First-principles data

AuI (P42/ncm) by HSE06+D3 => unit-cell volume (Z = 4) 248.0 Å³, volume per atom 31.00 Å³
NbSe2 (P63/mmc) by SCAN+rVV10 => unit-cell volume (6 atoms) 144.8 Å³, volume per atom 24.13 Å³
TaS3 (P21/m) by r²SCAN+D3(BJ) => unit-cell volume 297.8 Å³, number of formula units Z 4
Pd6In2SnSb (P-6m2) by PBEsol => unit-cell volume (10 atoms) 184.4 Å³
Ti3Sn (Pm-3m) by MACE-MPA-0 (machine-learned potential) => unit-cell volume 72.00 Å³, number of atoms in the cell 4
Ga8AlInAs2P8 (C2) by PBEsol => unit-cell volume 844.0 Å³, number of formula units Z 2
Ac3CrN5 (I4/mcm) by r2SCAN => unit-cell volume 584.3 Å³, number of formula units Z 4
LaCuAs2 (P4/nmm) by PET-OMAD-S (machine-learned potential) => unit-cell volume 162.3 Å³, number of formula units Z 2
Hf4Zn2Sn5 (P2/m) by r2SCAN => unit-cell volume 232.3 Å³, number of atoms in the cell 11
In4GaAs3Sb2 (R3m) by r2SCAN => unit-cell volume (hexagonal axes) 900.7 Å³, number of formula units Z 3
Ni2Zn (Immm) by r2SCAN => unit-cell volume 66.98 Å³, number of atoms in the cell 6, volume per atom 11.16 Å³
CsNdCuTe3 (Cmcm) by r2SCAN => unit-cell volume (24 atoms) 889.7 Å³
MgH4ZnO4 (P2/m) by MACE-MPA-0+D3(BJ) (machine-learned potential) => unit-cell volume 80.97 Å³, number of formula units Z 1, volume per atom 8.097 Å³
YAu2Tl (Fm-3m) by HSE06 => unit-cell volume (Z = 4) 347.7 Å³
SnPb2S3 (I4/mmm) by PET-OMAD-S (machine-learned potential) => unit-cell volume (12 atoms) 300.3 Å³
Au2Mn (C2/m) by BEEF-vdW => unit-cell volume (6 atoms) 105.3 Å³, volume per atom 17.55 Å³
Sc2BiGaO (P4/mmm) by LDA => unit-cell volume 92.54 Å³, number of formula units Z 1
HfSnPtSe6 (P312) by vdW-DF => unit-cell volume 254.6 Å³, number of formula units Z 1
SrZrF6 (Fm-3m) by SevenNet-l3i5 (machine-learned potential) => unit-cell volume (Z = 4) 712.0 Å³
Ge3C (P3m1) by rev-vdW-DF2 => unit-cell volume 142.9 Å³, number of formula units Z 2
CoGe (P-62m) by r2SCAN => unit-cell volume 81.00 Å³, number of formula units Z 3, volume per atom 13.50 Å³
TaNbPt8 (Cmmm) by PBEsol => unit-cell volume 307.9 Å³, number of formula units Z 2, volume per atom 15.39 Å³
kesterite-type Li2CuPS4 by r2SCAN => unit-cell volume (Z = 2) 298.1 Å³, volume per atom 18.63 Å³
Zr3Ti2Pt (Cmmm) by PET-OMat-S (machine-learned potential) => unit-cell volume (12 atoms) 235.0 Å³